Ba$_3$BeN$_2$Se (P4/mmm) by LAK => unit cell volume (Z = 1) 185.0 Å³
CuAu-ordered InGaP$_2$ (P$\bar{4}$m2) by PBEsol => unit cell volume 91.52 Å³, number of formula units Z 1, volume per atom 22.88 Å³
KGeH$_3$ (R3m) by r2SCAN+rVV10 => unit cell volume (hexagonal axes) 270.6 Å³, number of formula units Z 3
LiBSe$_2$ (I$\bar{4}$2d) by SevenNet-0+D3(BJ) (machine-learned potential) => unit cell volume 279.1 Å³, number of formula units Z 4, volume per atom 17.45 Å³
SnSiO$_4$ (F$\bar{4}$3m) by r2SCAN+D3(BJ)-ATM => unit cell volume 531.5 Å³, number of formula units Z 4
Ru$_6$CoCu (Pm$\bar{3}$) by MACE-MPA-0 (machine-learned potential) => unit cell volume 109.7 Å³, number of atoms in the cell 8
In2GaAlN4 (R3m) by PET-MAD-S 1.6 (machine-learned potential) => unit cell volume (hexagonal axes) 316.3 Å³, number of formula units Z 3
PbGe$_4$C (P3m1) by PET-MAD-S 1.6 (machine-learned potential) => unit cell volume (Z = 1) 126.9 Å³